Simulation summary

Rb2Sc4O7 [P-31m] | r2SCAN | volume of the conventional unit cell (13 atoms): 189.8 Å³ | volume per atom: 14.60 Å³
Zr2WGe2 [P4/mbm] | r2SCAN | conventional cell volume (10 atoms): 177.6 Å³ | volume per atom: 17.76 Å³
perovskite LaWN3 | r2SCAN+rVV10 | unit cell volume (hexagonal axes, 30 atoms): 385.5 Å³ | volume per atom: 12.85 Å³
Ca3N2 [#2] | r2SCAN | conventional cell volume (Z = 6): 565.5 Å³
WPtZn [F-43m] | r2SCAN | cell volume (12 atoms): 206.4 Å³
Ba2ZrTiO6 [P4mm] | rigid-ion Morse (force field) | cell volume (10 atoms): 138.5 Å³
A15 Ta3Au | HSEsol | volume of the unit cell (Z = 2): 138.6 Å³ | volume per atom: 17.33 Å³
RbAgO2 [#63] | PBEsol | cell volume V (Z = 4): 336.5 Å³
GeSiN2O [Cc] | LDA | cell volume V (Z = 4): 253.3 Å³
RbIrSe2 [#164] | r2SCAN | volume of the conventional unit cell (Z = 1): 97.95 Å³ | volume per atom: 24.49 Å³
SnGeSSe [#26] | rVV10 | conventional cell volume: 204.5 Å³ | number of atoms in the cell: 8
TlInP2 [#160] | PBE | cell volume (hexagonal axes, 12 atoms): 329.8 Å³
H2Cl2O5 [#11] | r2SCAN+D4 | volume of the conventional unit cell: 257.8 Å³ | number of atoms in the cell: 18
AlBiS2 [#13] | PBEsol | volume of the unit cell: 172.4 Å³ | number of atoms in the cell: 8
Hg2SeTe [#160] | Stillinger-Weber (force field) | unit-cell volume (hexagonal axes): 370.0 Å³ | number of formula units Z: 3
KClF4 [I4/mcm] | r2SCAN | unit-cell volume: 395.0 Å³ | number of formula units Z: 4 | volume per atom: 16.46 Å³
LiCu2PSe4 [#82] | PBEsol | conventional cell volume: 328.0 Å³ | number of atoms in the cell: 16
wolframite-type ScNbO4 [#13] | PBEsol | unit-cell volume: 138.4 Å³ | number of atoms in the cell: 12 | volume per atom: 11.53 Å³
InGaAl3As5 [#44] | LDA | conventional cell volume: 464.4 Å³ | number of atoms in the cell: 20 | volume per atom: 23.22 Å³
HgIrF6 [#148] | SevenNet-0 (machine-learned potential) | unit cell volume (hexagonal axes): 365.6 Å³ | number of formula units Z: 3
BeHgZn2Te4 [P-4m2] | SevenNet-l3i5 (machine-learned potential) | cell volume V (8 atoms): 237.0 Å³ | volume per atom: 29.63 Å³
ZnCr2VO6 [#1] | r2SCAN+U | unit cell volume (Z = 1): 99.10 Å³
VHfNbO6 [#8] | PBE | cell volume (18 atoms): 225.3 Å³ | volume per atom: 12.52 Å³
LiMnVF6 [#150] | PBE+U | unit cell volume: 321.6 Å³ | number of formula units Z: 3
TaPt6Al [#123] | PBEsol | unit cell volume (Z = 1): 120.2 Å³
LuAu4 [#87] | r2SCAN | conventional cell volume: 185.8 Å³ | number of atoms in the cell: 10 | volume per atom: 18.58 Å³
PbV2O6 [C2/m] | r2SCAN | conventional cell volume (Z = 4): 518.8 Å³
PdAl3Bi3 [#107] | r2SCAN | cell volume V: 316.0 Å³ | number of formula units Z: 2
Hf3B4 [#71] | r2SCAN-L | volume of the conventional unit cell (14 atoms): 162.3 Å³
SnS2 [#14] | rVV10 | cell volume V: 1423 Å³ | number of atoms in the cell: 48
Mn5Fe5Ga2 [#8] | r2SCAN | unit-cell volume (24 atoms): 309.6 Å³
SrO2 [#139] | r2SCAN+U+rVV10 | volume of the unit cell: 82.26 Å³ | number of atoms in the cell: 6 | volume per atom: 13.71 Å³